Calculated properties

Within DFT-r2SCAN, tetragonal YZrTaN2 [P4/nmm] is found to have a conventional cell volume of 144.8 Å³ and a number of formula units Z of 2.

PbGe5 [P-4m2] was studied in r²SCAN+rVV10, where its conventional cell volume equals 304.2 Å³, its number of atoms in the cell equals 12 and its volume per atom equals 25.35 Å³.

Within DFT-r2SCAN, monoclinic BaMoS3 [Pm] is found to have a conventional cell volume (Z = 16) of 2198 Å³.

rhombohedral Sr11Cu2S7 [R3m] was studied in DFT-r2SCAN, where its conventional cell volume (hexagonal axes, Z = 3) equals 1870 Å³ and its volume per atom equals 31.17 Å³.